Calculated properties

CdMg$_5$S$_5$Se (No. 156) | vdW-DF3-opt2 | hole mass (harmonic mean over directions): 0.690 m_e
FrFeF6 (R-3m) | HSE03 (remark: doubtful) | hole mass (harmonic mean over directions): 6.725 m_e
SiP$_2$O$_7$ (No. 176), +2% biaxial strain parallel to (0001) | revTPSS (remark: doubtful) | hole mass (harmonic mean over directions): 1.825 m_e
HfFe$_2$Ge (No. 225) | r²SCAN+SOC | hole mass (harmonic mean over directions): 0.294 m_e
Mg3Y2O6 (R3m) | r²SCAN+D3(BJ)-ATM (remark: doubtful) | hole mass (harmonic mean over directions): 4.078 m_e
LiCaBi (No. 186) | DFT (PBEsol) | hole mass (harmonic mean over directions): 0.563 m_e | shear modulus (Hill average): 9.94 GPa | Young's modulus (Hill average): 26.44 GPa | elastic constant C11: 48.16 GPa | elastic constant C12: 16.31 GPa
AlB$_5$N$_5$As (No. 187) | rev-vdW-DF2 | hole mass (harmonic mean over directions): 0.127 m_e | median energy of the optical transitions: 3.751 eV
La$_2$AgAuO$_4$ (No. 2), under uniaxial strain of +2% in the [010] direction, other dimensions fixed | PBEsol+D3(BJ) (remark: doubtful) | hole mass (harmonic mean over directions): 0.877 m_e